DFT results

At the DFT-PBEsol level, Os2Be (I4/mmm) shows a lowest intraband plasma frequency over all polarization directions of 4.75 eV, a largest principal plasma frequency of 7.07 eV, a Fermi velocity (RMS average) of 5.58 10⁵ m/s, a resistivity scaling figure of merit ρ_0 × λ of 7.7 10⁻¹⁶ Ω m², a ρλ along the best axis of 6.4 10⁻¹⁶ Ω m² and a (ρλ)_max (worst axis) of 12.8 10⁻¹⁶ Ω m².
According to DFT-r2SCAN, PtRh3Y2Si4 (Ibam) has a lowest intraband plasma frequency over all polarization directions of 3.00 eV, a largest principal plasma frequency of 4.10 eV, a Fermi velocity (RMS average) of 4.47 10⁵ m/s, a resistivity scaling figure of merit ρ_0 × λ of 20.8 10⁻¹⁶ Ω m², a ρλ along the best axis of 15.8 10⁻¹⁶ Ω m² and a (ρλ)_max (worst axis) of 27.3 10⁻¹⁶ Ω m².
At the r2SCAN+rVV10 level, SrLiPo3 (Cmcm) shows a lowest intraband plasma frequency over all polarization directions of 0.09 eV, a largest principal plasma frequency of 7.18 eV, a Fermi velocity (RMS average) of 17.38 10⁵ m/s, a resistivity scaling figure of merit ρ_0 × λ of 24.9 10⁻¹⁶ Ω m², a ρλ along the best axis of 16.6 10⁻¹⁶ Ω m² and a current spin polarization P (majority minus minority) of 0.0 %.
According to r2SCAN+rVV10, AuGe2SbTe4 (Cmmm) has a lowest intraband plasma frequency over all polarization directions of 3.71 eV, a largest principal plasma frequency of 3.98 eV, a Fermi velocity (RMS average) of 7.80 10⁵ m/s, a resistivity scaling figure of merit ρ_0 × λ of 28.9 10⁻¹⁶ Ω m², a ρλ along the best axis of 26.6 10⁻¹⁶ Ω m² and a (ρλ)_max (worst axis) of 32.8 10⁻¹⁶ Ω m².
At the DFT-r2SCAN level, PtLa2CaGe2 (P21/m) shows a lowest intraband plasma frequency over all polarization directions of 0.70 eV, a largest principal plasma frequency of 1.58 eV, a Fermi velocity (RMS average) of 1.96 10⁵ m/s, a resistivity scaling figure of merit ρ_0 × λ of 90.0 10⁻¹⁶ Ω m², a ρλ along the best axis of 47.2 10⁻¹⁶ Ω m² and a (ρλ)_max (worst axis) of 176.9 10⁻¹⁶ Ω m².
According to DFT-r2SCAN, AuRbCs (Cmcm) has a lowest intraband plasma frequency over all polarization directions of 1.76 eV, a largest principal plasma frequency of 2.78 eV, a Fermi velocity (RMS average) of 4.45 10⁵ m/s, a resistivity scaling figure of merit ρ_0 × λ of 47.4 10⁻¹⁶ Ω m², a ρλ along the best axis of 34.5 10⁻¹⁶ Ω m² and a (ρλ)_max (worst axis) of 60.5 10⁻¹⁶ Ω m².
At the r2SCAN+rVV10 level, Bi2Hg2Os7Hf9 (P4mm) shows a lowest intraband plasma frequency over all polarization directions of 0.36 eV, a largest principal plasma frequency of 3.92 eV, a Fermi velocity (RMS average) of 4.99 10⁵ m/s, a resistivity scaling figure of merit ρ_0 × λ of 26.7 10⁻¹⁶ Ω m², a ρλ along the best axis of 17.8 10⁻¹⁶ Ω m² and a current spin polarization P (majority minus minority) of 0.0 %.
At the DFT-r2SCAN level, hafnium monosilicide (Cmcm) shows a lowest intraband plasma frequency over all polarization directions of 3.64 eV, a largest principal plasma frequency of 4.15 eV, a Fermi velocity (RMS average) of 6.82 10⁵ m/s, a resistivity scaling figure of merit ρ_0 × λ of 23.4 10⁻¹⁶ Ω m², a ρλ along the best axis of 22.2 10⁻¹⁶ Ω m² and a (ρλ)_max (worst axis) of 25.0 10⁻¹⁶ Ω m².
At the DFT-r2SCAN level, AlW2Sc2C2N (P63/mmc) shows a lowest intraband plasma frequency over all polarization directions of 1.05 eV, a largest principal plasma frequency of 1.60 eV, a resistivity scaling figure of merit ρ_0 × λ of 45.5 10⁻¹⁶ Ω m², a ρλ along the best axis of 37.2 10⁻¹⁶ Ω m², a (ρλ)_max (worst axis) of 82.9 10⁻¹⁶ Ω m² and a Fermi velocity (RMS average) of 1.73 10⁵ m/s.
At the DFT-r2SCAN level, Ir2AgS4 (Fd-3m) shows a lowest intraband plasma frequency over all polarization directions of 2.09 eV, a largest principal plasma frequency of 2.09 eV, a Fermi velocity (RMS average) of 2.03 10⁵ m/s, a resistivity scaling figure of merit ρ_0 × λ of 24.2 10⁻¹⁶ Ω m², a ρλ along the best axis of 24.2 10⁻¹⁶ Ω m² and a (ρλ)_max (worst axis) of 24.2 10⁻¹⁶ Ω m².